Calculated properties

monoclinic Ca2P2Se6 (P2_1/c) by r2SCAN => average electron effective mass 1.50 m_0
tetragonal K4InBr5 (001) surface (I4/m), 9.8 Å thick layer by r²SCAN+D4 => surface formation energy 0.16 J/m²
monoclinic AgAlTeSe (Cc), electrons as charge carriers by HSE06 + SOC => peak τ-scaled power factor σS²/τ at 300 K 1.6 ×10¹⁰ W/(m K² s), peak τ-scaled power factor σS²/τ at 600 K 4.3 ×10¹⁰ W/(m K² s), peak τ-scaled power factor σS²/τ at 900 K 7.6 ×10¹⁰ W/(m K² s)
Na4Se3S (P3m1) by SOGGA11-X => volume 25.1 Å^3/atom
Pt2AuIn2 (P4/mbm) by r2SCAN => plasma frequency 6.01 eV, √⟨v_F²⟩ 8.78 ×10⁵ m/s, ρλ 12.6 ×10⁻¹⁶ Ω m², smallest principal plasma frequency 5.74 eV, largest principal plasma frequency 6.53 eV, product of resistivity and electron mean free path along the most favourable axis 10.5 ×10⁻¹⁶ Ω m²
orthorhombic K2TiO3 (Cmcm), valence-band holes by HSE06 + SOC => S at carrier concentration 1e+18 cm⁻³ and T = 600 K 778 μV/K, S at carrier concentration 1e+19 cm⁻³ and T = 600 K 580 μV/K, S at carrier concentration 1e+20 cm⁻³ and T = 600 K 383 μV/K, S at carrier concentration 1e+21 cm⁻³ and T = 600 K 198 μV/K
trigonal YAu2Zn2Ga (P-3m1) by r2SCAN => partial DOS of Y 4d states at E_F per eV and Y atom 0.81, partial DOS of Au 5d states at E_F per eV and Au atom 0.081, partial DOS of Zn 3d states at E_F per eV and Zn atom 0.008, partial DOS of Ga 4s states at E_F per eV and Ga atom 0.062, partial DOS of Ga 4p states at E_F per eV and Ga atom 0.37
tetragonal ZrO2 (100)/cubic GaP (100) junction by r²SCAN+rVV10 with HSE06 band edges => valence band offset ΔE_v (positive if lower in GaP) -3.36 eV, conduction band offset ΔE_c (positive if lower in GaP) 0.117 eV
triclinic C6H6N4O2 (P-1) by r²SCAN+rVV10 => average QTAIM atomic volume of C 7.4 Å³, average QTAIM atomic volume of H 3.7 Å³, average QTAIM atomic volume of O 15.9 Å³, average QTAIM atomic volume of N 15.4 Å³
Al4C2SeS (I-4), B on C's site by the study of a defect (r²SCAN, against HSE06's band edges) => formation energy of the defect with the Fermi level at mid-gap, under growth conditions that favour it 1.86 eV
monoclinic Sr2CuCl6 (P2_1/c) by r²SCAN+rVV10 => m_e* (DOS) 10 m_0, N_c at 300 K 7.9e+20 per cm³, energy offset of the next same-spin conduction band 0.00 eV, separation between E_c↑ and E_c↓ 4.29 eV, hole eff. mass 12 m_0, hole DOS effective mass 5.5 m_0
V2Al5Ge5 (Cmcm) by r2SCAN => G-modulus 72.1 GPa, elastic modulus 176 GPa, Poisson's ratio 0.22, D_calc 5.07 g/cc, B 105 GPa, universal anisotropy 0.18
svyatoslavite (CaAl2Si2O8) by r2SCAN (remark: signs depend on the cell's orientation) => r32 Pockels coefficient -0.49 pm/V, r61 Pockels coefficient 0.34 pm/V, r22 Pockels coefficient 0.29 pm/V, r43 Pockels coefficient -0.17 pm/V, r52 Pockels coefficient -0.15 pm/V, r63 Pockels coefficient -0.12 pm/V
orthorhombic SrPd3Al5 (Cmcm) by r2SCAN => partial DOS of Sr 4d states at E_F per eV and Sr atom 0.46, partial DOS of Pd 4d states at E_F per eV and Pd atom 0.17, partial DOS of Al 3p states at E_F per eV and Al atom 0.35
cubic NbNi4Pd (F-43m) by r2SCAN => site-projected magnetic moment of Nb -0.08 μ_B, site-projected magnetic moment of Ni 0.27 μ_B
Y3ScCu4 (P4/mmm) by PBEsol => bulk modulus 82 GPa
rhombohedral Cu5In (R32) by PET-MAD-S 1.6 (machine-learned potential) => E_form 0.04 eV atom⁻¹
orthorhombic ZrSeS (Pmn2_1) by r²SCAN+rVV10 => G-modulus 20.2 GPa, elastic modulus 50.6 GPa, Poisson's ratio 0.25, D_calc 4.54 g/cc, B 27.2 GPa, universal anisotropy 7.2
hexagonal Sc6NiAl2 (P-62m) by r2SCAN => elastic constant C11 126 GPa, elastic constant C12 54.9 GPa, elastic constant C13 49.7 GPa, elastic constant C33 112 GPa, elastic constant C44 52.6 GPa
cubic MnFe2Si (Fm-3m) by PBEsol => minimum optical phonon frequency ω_min at the Γ point (imaginary modes negative) 248.9 cm⁻¹
InSe (0001) [P-6m2]/hexagonal MnTe (0001) junction by r²SCAN+rVV10 with HSE06 band edges => valence band offset ΔE_v (positive if lower in MnTe) -0.135 eV, conduction band offset ΔE_c (positive if lower in MnTe) -0.0983 eV
orthorhombic RbKTeO4 (Ama2) by r2SCAN => electric field gradient V_zz at Rb -5.52 ×10²¹ V/m², EFG asymmetry parameter η at the Rb site 0.86, absolute value of eQV_zz/h at the rubidium nucleus 17.8 MHz, position of the highest-frequency peak in the rubidium NQR spectrum 9.94 MHz, electric field gradient V_zz at K -0.93 ×10²¹ V/m², EFG asymmetry parameter η at the K site 0.96
cubic Mg8Rh4B (Fd-3m) by r2SCAN => Rh 4d electron count per atom (filled states) 8.9, normalized first moment of the occupied Rh 4d projected density of states about E_F -2.40 eV, B 2p electron count per atom (filled states) 2.4, normalized first moment of the occupied B 2p projected density of states about E_F -4.82 eV
cubic Y2ZnGa (Fm-3m) by r2SCAN => E_form -0.55 eV atom⁻¹
tetragonal Ti2PtNiGe2 (P-4m2), Bi(Ge), on 1 of 8 sublattice sites by HSE06 => theoretical largest gap near E_F 0.390 eV, theoretical E_gap (HOMO-LUMO) 0.000 eV
Ba2SnS5 (P21/c) by r²SCAN+rVV10 => E_hull 0.0 meV/atom, cohesive energy 4.43 eV atom⁻¹, D_calc 4.27 g/cc, ΔH_f (incl. SOC) -1.514 eV atom⁻¹
tetragonal BaMgSi (P4/nmm) by r²SCAN + SOC (remark: The undoped crystal's own electrons and holes change the coefficient by 10 μV/K or more up to 10²⁰ per cm³ at 300 K, up to 10²⁰ at 600 K and up to 10²¹ at 900 K, and the second set's often at heavier doping and lower temperature too. Those values hang on the overlap, and on giving electrons and holes the same relaxation time. r2SCAN can close a real gap. HSE06 gives these bands no gap) => intrinsic S at T = 300 K (DOS scattering model) 1 μV/K, intrinsic S at T = 600 K (DOS scattering model) 0 μV/K, intrinsic S at T = 900 K (DOS scattering model) -5 μV/K
monoclinic Na2AuGaF6 (C2/m), constrained to the Ag2AuGaF6 lattice by HSE06 (remark: doubtful) => directionally averaged hole effective mass (harmonic mean) 4.695 m_0
monoclinic SrYF5 (C2/c), Li(Sr), Δμ at the growth limit of lowest defect ΔH_f by r²SCAN with HSE06 band edges (remark: further charges may be stable) => defect formation energy with E_F halfway between the VBM and CBM -1.01 eV
tetragonal VSbO4 (I4_1md) by r2SCAN => D_calc 5.96 g/cc, cohesive energy 5.17 eV atom⁻¹; vs lab value: VSbO4 (P42/mnm): density 5980 kg/m³
triclinic Pb4Cu(SO4)2(OH)6 (P-1) by r2SCAN => elastic constant C44 19.4 GPa, elastic constant C55 19.1 GPa, elastic constant C66 15.3 GPa, elastic constant C14 -5.5 GPa, elastic constant C15 -1.6 GPa, elastic constant C16 6.4 GPa
monoclinic ordered Sr3Sb1.5P0.5 (P2_1/c) by r²SCAN+rVV10 => volume 38.6 Å^3/atom